DFT results

r2SCAN meta-GGA run on Y3Mg2Au3Zn [Amm2] finished: ħω_p = 3.88 eV, rms Fermi velocity ⟨v_F²⟩^(1/2) = 4.34 ×10⁵ m/s, ρ_0λ product = 15.9 ×10⁻¹⁶ Ω m², ω_p,min = 3.14 eV, maximum Drude plasma frequency = 4.87 eV, resistivity–mean free path product along the best axis = 9.25 ×10⁻¹⁶ Ω m²
r2SCAN meta-GGA run on Nb4Sn2C [Pbam] finished: ħω_p = 2.74 eV, rms Fermi velocity ⟨v_F²⟩^(1/2) = 3.28 ×10⁵ m/s, ρ_0λ product = 23.5 ×10⁻¹⁶ Ω m², ω_p,min = 2.30 eV, maximum Drude plasma frequency = 3.00 eV, resistivity–mean free path product along the best axis = 19.4 ×10⁻¹⁶ Ω m²
r2SCAN meta-GGA run on Pt2SnSi [Pmmn] finished: ħω_p = 6.15 eV, rms Fermi velocity ⟨v_F²⟩^(1/2) = 9.24 ×10⁵ m/s, ρ_0λ product = 12.6 ×10⁻¹⁶ Ω m², ω_p,min = 5.00 eV, maximum Drude plasma frequency = 7.42 eV, resistivity–mean free path product along the best axis = 8.87 ×10⁻¹⁶ Ω m²
r2SCAN+rVV10 run on RhZr2Te4 [C2/m] finished: ħω_p = 2.75 eV, rms Fermi velocity ⟨v_F²⟩^(1/2) = 3.40 ×10⁵ m/s, ρ_0λ product = 24.8 ×10⁻¹⁶ Ω m², ω_p,min = 2.28 eV, maximum Drude plasma frequency = 3.27 eV, resistivity–mean free path product along the best axis = 18.9 ×10⁻¹⁶ Ω m²
r2SCAN meta-GGA run on Sc3CoIn3Ge2 [P-62m] finished: ħω_p = 2.65 eV, rms Fermi velocity ⟨v_F²⟩^(1/2) = 4.16 ×10⁵ m/s, ρ_0λ product = 30.6 ×10⁻¹⁶ Ω m², ω_p,min = 2.56 eV, maximum Drude plasma frequency = 2.69 eV, resistivity–mean free path product along the best axis = 30.5 ×10⁻¹⁶ Ω m²
r2SCAN meta-GGA run on La12Ni6Sn [Im-3] finished: ħω_p = 2.01 eV, rms Fermi velocity ⟨v_F²⟩^(1/2) = 1.96 ×10⁵ m/s, ρ_0λ product = 26.6 ×10⁻¹⁶ Ω m²
r2SCAN meta-GGA run on CaNi2Al4 [Pnma] finished: ħω_p = 4.17 eV, rms Fermi velocity ⟨v_F²⟩^(1/2) = 5.30 ×10⁵ m/s, ρ_0λ product = 15.7 ×10⁻¹⁶ Ω m², ω_p,min = 2.24 eV, maximum Drude plasma frequency = 5.92 eV, resistivity–mean free path product along the best axis = 8.32 ×10⁻¹⁶ Ω m²
r2SCAN meta-GGA run on NbNi4Ag [F-43m] finished: ħω_p = 2.23 eV, rms Fermi velocity ⟨v_F²⟩^(1/2) = 2.25 ×10⁵ m/s, ρ_0λ product = 24.2 ×10⁻¹⁶ Ω m²
r2SCAN meta-GGA run on CaNi2Ga5 [Immm] finished: ħω_p = 4.93 eV, rms Fermi velocity ⟨v_F²⟩^(1/2) = 7.69 ×10⁵ m/s, ρ_0λ product = 16.5 ×10⁻¹⁶ Ω m², ω_p,min = 4.46 eV, maximum Drude plasma frequency = 5.51 eV, resistivity–mean free path product along the best axis = 13.2 ×10⁻¹⁶ Ω m²
r2SCAN meta-GGA run on NbCuZn11 [C2/m] finished: ħω_p = 4.31 eV, rms Fermi velocity ⟨v_F²⟩^(1/2) = 6.45 ×10⁵ m/s, ρ_0λ product = 19.3 ×10⁻¹⁶ Ω m², ω_p,min = 3.89 eV, maximum Drude plasma frequency = 4.87 eV, resistivity–mean free path product along the best axis = 15.3 ×10⁻¹⁶ Ω m²
r2SCAN meta-GGA run on alpha-molybdenum diboride finished: ħω_p = 8.46 eV, rms Fermi velocity ⟨v_F²⟩^(1/2) = 6.96 ×10⁵ m/s, ρ_0λ product = 5.14 ×10⁻¹⁶ Ω m², ω_p,min = 8.13 eV, maximum Drude plasma frequency = 9.08 eV, resistivity–mean free path product along the best axis = 4.54 ×10⁻¹⁶ Ω m²
r2SCAN meta-GGA run on Sc11Ir4 [Fm-3m] finished: ħω_p = 1.54 eV, rms Fermi velocity ⟨v_F²⟩^(1/2) = 1.46 ×10⁵ m/s, ρ_0λ product = 33.3 ×10⁻¹⁶ Ω m²